Simulation summary

C28H16Cu2FeN12 [P-1] was studied in r²SCAN+rVV10, where its cell volume equals 648.4 Å³ and its number of formula units Z equals 1.
Within DFT-PBE, KRbLa2Sn4O12 [I4/mmm] is found to have a cell volume of 559.2 Å³ and a number of formula units Z of 2.
Within DFT-r2SCAN, Zn4GaAlAs2Se4 [Pmm2] is found to have a cell volume of 273.6 Å³ and a number of formula units Z of 1.
Within DFT-r2SCAN, Ca3N [P63/mcm] is found to have a cell volume (8 atoms) of 235.8 Å³.
Within DFT-PBE, GeSi3 [Cmcm] is found to have a cell volume of 340.3 Å³ and a number of formula units Z of 4.
Na2GaH5 [I41/amd] was studied in DFT-r2SCAN, where its cell volume (32 atoms) equals 466.9 Å³.
Within r²SCAN+rVV10, L10 NiMn [P4/mmm] is found to have a cell volume of 24.62 Å³ and a number of atoms in the cell of 2.
rutile-type CaBr2 was studied in PBE+D3(BJ), where its cell volume (6 atoms) equals 198.4 Å³ and its volume per atom equals 33.07 Å³.